Computed values

In the lab, MgP4O6Cl10 (P-1) shows a density of 2.04 g/cm³ (single crystal, X-ray density, X-ray diffraction). According to r2SCAN+rVV10, MgP4O6Cl10 in P-1 has an energy above hull of 0.0 meV/atom, a cohesive energy of 3.85 eV/atom and a density of 2.13 g/cm³. At the r2SCAN level, Li8 O6 Ti1 in P6$_{3}$cm, #185 shows an electron density of states mass of 15 m_e, an effective density of conduction states at 300 K of 1.5e+21 per cm³, a distance to the next conduction band of 0.00 eV, a hole mass of 8.1 m_e, a hole density of states mass of 11 m_e and an effective density of valence states at 300 K of 9.2e+20 per cm³. At the r2SCAN level, Ca2 Ga7 Ni1 in P-4m2, #115 shows a wavelength (dip in reflectance) of 470 nm and a reflectance (dip in reflectance) of 57 %. According to r2SCAN, Fe1 Ge1 V2 in Ama2, #40 (remark: metallic, and in good metals electrons carry most of the heat) has a bulk over shear modulus of 1.69, a longitudinal sound speed of 6.39 km/s, a transverse sound speed of 3.67 km/s, a mean sound speed of 4.08 km/s, a Debye temperature of 520 K and a minimum lattice thermal conductivity of 1.4 W/(m K). According to HSE06, substitutional chromium on the aluminum site in Al3 N1 O3 in R-3m, #166 (site 9d at 0.5 0 0.5) has a transition level above valence band (+1/0) of 1.06 eV, a transition level below conduction band (+1/0) of 4.79 eV, a transition level above valence band (0/-1) of 4.80 eV and a transition level below conduction band (0/-1) of 1.05 eV. According to r2SCAN with HSE06 band edges, substitutional aluminum on the silicon site in Ag2 O3 Si1 in P2$_{1}$2$_{1}$2$_{1}$, #19 (remark: further charges may be stable) has an emission width at 300 K (electron capture at charge 0) of 0.47 eV. According to r2SCAN, La2PtGa3 in Pmm2 has a shear modulus of 29.2 GPa, a Young's modulus of 77.9 GPa, a Poisson ratio of 0.33, a density of 8.03 g/cm³, a hydrostatic bulk modulus of 74.2 GPa and a universal anisotropy index of 0.54. At the r2SCAN level, Sn-119 Mossbauer data on Co1 In6 Sn2 in P-62m, #189 shows an isomer shift against CaSnO3 or SnO2 (Sn) of 2.39 mm/s, a quadrupole splitting (Sn) of -0.63 mm/s, a field gradient Vzz (Sn) of 7.64 ×10²¹ V/m² and a field gradient's asymmetry (Sn) of 0.00.